When strontium calcium sulfide (Sr₃CaS₄) [Pm3̄m] is calculated with r2SCAN, the conventional cell volume is 212.4 Å³, the number of formula units Z is 1 and the volume per atom is 26.55 Å³.
When intermetallic Fe₂Pt₄Ni₃ [C2/m] is calculated with PBEsol, the conventional cell volume (18 atoms) is 231.3 Å³.
When C₃H₉SBr [P2₁/m] is calculated with r²SCAN+rVV10, the conventional cell volume (28 atoms) is 289.0 Å³.
When Ta₂WPtSi₃Ge [Pm] is calculated with PET-OMat-S (machine-learned potential), the conventional cell volume (8 atoms) is 123.9 Å³.
When intermetallic Ta₃Co₂In₃ [P6̄2m] is calculated with MACE-MPA-0 (machine-learned potential), the conventional cell volume is 136.4 Å³ and the number of atoms in the cell is 8.
We ran r2SCAN on TiSi [Fm-3m] and found that its conventional cell volume is 131.8 Å³ and its number of formula units Z is 4.
We ran r2SCAN on intermetallic CaNdNi₂ [Pmma] and found that its conventional cell volume (Z = 2) is 172.3 Å³ and its volume per atom is 21.54 Å³.
When calcium indium nitride (CaIn₂N₂) [R3̄m] is calculated with r²SCAN+rVV10, the conventional cell volume (hexagonal axes) is 241.8 Å³ and the number of atoms in the cell is 15.
When RbK2Bi [P-6m2] is calculated with PET-MAD-S 1.6 (machine-learned potential), the conventional cell volume (Z = 2) is 378.3 Å³.
We ran HSEsol on Heusler Co2TiSn [Fm-3m] and found that its conventional cell volume is 217.9 Å³ and its number of atoms in the cell is 16.
When cesium titanium tantalum oxide (Cs₂TiTa₆O₁₈) [P3̄m1] is calculated with r2SCAN, the conventional cell volume is 405.5 Å³, the number of formula units Z is 1 and the volume per atom is 15.02 Å³.
We ran r2SCAN on SrCuS₂O₆ [P1̄] and found that its conventional cell volume (Z = 4) is 614.0 Å³ and its volume per atom is 15.35 Å³.
When intermetallic Ca₄Au₃Zn [Pmm2] is calculated with r2SCAN, the conventional cell volume (Z = 1) is 203.4 Å³.
We ran PBEsol+D3(BJ) on Li3Te2 [P-3m1] and found that its conventional cell volume is 106.1 Å³ and its number of formula units Z is 1.
When scandium antimonide (ScSb) [P2₁3] is calculated with M06-SX, the conventional cell volume is 188.4 Å³, the number of formula units Z is 4 and the volume per atom is 23.55 Å³.
We ran PBEsol on intermetallic Nb₅Zn [P6̄2m] and found that its conventional cell volume (6 atoms) is 103.8 Å³.
When Ba2GdO3Br [P4/nmm] is calculated with r2SCAN, the conventional cell volume is 305.1 Å³ and the number of atoms in the cell is 14.
When KBa3Hf2Nb2O12 [P4/mmm] is calculated with r²SCAN+rVV10, the conventional cell volume (20 atoms) is 276.8 Å³.
We ran LDA on lanthanum germanide (LaGe₂) [P6/mmm] and found that its conventional cell volume is 68.03 Å³, its number of formula units Z is 1 and its volume per atom is 22.68 Å³.
When NdCuO2 [R-3m] is calculated with r2SCAN, the conventional cell volume (hexagonal axes, 12 atoms) is 206.5 Å³ and the volume per atom is 17.21 Å³.
We ran r2SCAN on intermetallic ScHfFe₂Al₄ [Pm] and found that its conventional cell volume (8 atoms) is 128.9 Å³.
When magnesium lead oxide (Mg₂PbO₄) [Fd3̄m] is calculated with LDA, the conventional cell volume is 647.7 Å³ and the number of atoms in the cell is 56.
We ran vdW-DF3-opt2 on Nb₄Si₂S₈Cl₃F₃ [R3m] and found that its conventional cell volume (hexagonal axes) is 1270 Å³ and its number of formula units Z is 3.
When intermetallic Zr₅Ru₄Ni [P4/mmm] is calculated with MACE-MPA-0 (machine-learned potential), the conventional cell volume (Z = 1) is 174.8 Å³.